Computed values

CeRu2Si2 (I4/mmm)
functional: PBEsol
remark: the magnetic order is undecided
magnetic moment per formula unit: 0.00 μB

CdBaS2 (No. 62)
functional: r²SCAN
net magnetic moment: 0.00 μB per formula unit

monoclinic TiO (C2/m)
functional: r²SCAN+U
total spin moment: 0.00 μB/formula unit

Ga2CrSb2 (No. 72)
functional: r²SCAN
remark: other calculations of this phase find no net moment
total spin moment: 2.01 μB/formula unit

Ir2LaB2C (No. 139)
functional: r²SCAN
total spin moment: 0.00 μB per formula unit

KLiBeF4 (C2/c)
functional: r²SCAN+rVV10
total magnetic moment: 0.00 μB/formula unit

CsCl-type BeCu
functional: r²SCAN+rVV10
net magnetic moment: 0.00 μB per formula unit

La2NI (No. 194)
functional: r²SCAN+rVV10
net magnetic moment: 0.00 μB per formula unit

LiIn2SbO6 (Pmn21)
functional: r²SCAN
total magnetization per formula unit: 0.00 μ_B

NpSbTe (No. 129)
functional: HSE06
remark: other calculations of this phase find no net moment
magnetic moment: 3.97 μB per formula unit

W4Si8O27 (No. 75)
functional: r²SCAN
remark: the magnetic order is undecided
total magnetization per formula unit: 2.00 μ_B

AlPd5Na2I2Cl2 (No. 139)
functional: r²SCAN+rVV10
remark: the magnetic order is undecided
net magnetic moment: 1.08 μB per formula unit